Computed values

Zn3FeCr8S16 [No. 160] was studied in DFT-r2SCAN, where its rms displacement at 298 K (Zn, c) equals 0.088 Å, its rms displacement at 298 K (Zn, perpendicular to c) equals 0.088 Å, its rms displacement at 298 K (Fe, c) equals 0.085 Å, its rms displacement at 298 K (Fe, perpendicular to c) equals 0.083 Å, its rms displacement at 298 K (Cr, c) equals 0.073 Å and its rms displacement at 298 K (Cr, perpendicular to c) equals 0.074 Å.

Within DFT-r2SCAN, wolframite-type gallium niobate is found to have a rms displacement at 298 K (O, a) of 0.071 Å, a rms displacement at 298 K (O, b) of 0.073 Å and a rms displacement at 298 K (O, c) of 0.070 Å.

Within r2SCAN+U, CeCr(BO3)2 [No. 148] is found to have a rms displacement at 298 K (Ce, c) of 0.072 Å, a rms displacement at 298 K (Ce, perpendicular to c) of 0.087 Å, a rms displacement at 298 K (Cr, c) of 0.068 Å, a rms displacement at 298 K (Cr, perpendicular to c) of 0.059 Å, a rms displacement at 298 K (B, c) of 0.080 Å and a rms displacement at 298 K (B, perpendicular to c) of 0.070 Å.